Within r2SCAN+rVV10, MgScTa2N5 in Cm is found to have a volume of the unit cell of 210.6 Å³ and a number of atoms in the cell of 18.

Cd3Ag2Cu7 in P-4m2 was studied in DFT (PBEsol), where its unit cell volume equals 170.2 Å³ and its number of formula units Z equals 1.

Within r2SCAN meta-GGA, tetragonal ErLuV2O8 in I-4 is found to have a volume of the unit cell of 275.0 Å³ and a number of formula units Z of 2.

Within PET-OMat-S (machine-learned potential), tetragonal KFeTi$_{2}$O$_{6}$ in #123 is found to have a unit cell volume (Z = 1) of 117.6 Å³.

tetragonal LuZrGa$_{4}$ in #119 was studied in r2SCAN meta-GGA, where its volume of the conventional unit cell (24 atoms) equals 441.1 Å³ and its volume per atom equals 18.38 Å³.

rhombohedral germanium monophosphide in #166 was studied in rVV10, where its unit-cell volume (hexagonal axes, Z = 6) equals 271.8 Å³.

Within DFT (PBEsol), orthorhombic Co$_{2}$Ni$_{3}$CuAl$_{6}$ in #25 is found to have a conventional cell volume of 141.0 Å³ and a number of formula units Z of 1.

Within r2SCAN meta-GGA, Nb$_{2}$CuC MAX phase is found to have a cell volume (8 atoms) of 111.7 Å³ and a volume per atom of 13.96 Å³.

rhombohedral Na$_{2}$NbSbO$_{6}$ in #146 was studied in DFT (PBE), where its unit-cell volume (hexagonal axes, 30 atoms) equals 405.3 Å³.

Within BLYP, wurtzite mercury(II) telluride is found to have a unit cell volume (4 atoms) of 161.7 Å³.

Within DFT-LDA, CuPt-type GaSb$_{0.5}$As$_{0.5}$ is found to have a cell volume (hexagonal axes) of 300.2 Å³ and a number of atoms in the cell of 12.

Within r2SCAN+U, monoclinic Cu$_{2}$CoSiO$_{5}$ in #12 is found to have a unit cell volume (36 atoms) of 425.5 Å³.

Within r2SCAN+U, K3W2Cl9 in R3 is found to have a cell volume (hexagonal axes) of 1192 Å³ and a number of formula units Z of 3.

Sc3In2Al3N8 in C2/m was studied in DFT (PBEsol), where its volume of the unit cell equals 338.3 Å³ and its number of atoms in the cell equals 32.

Within DFT-LDA, orthorhombic Ag$_{2}$SnSe$_{2}$Te in #36 is found to have a conventional cell volume (Z = 4) of 671.2 Å³.

Within GFN1-xTB (tight binding), hexagonal indium monophosphide in #187 is found to have a volume of the unit cell (Z = 1) of 41.62 Å³.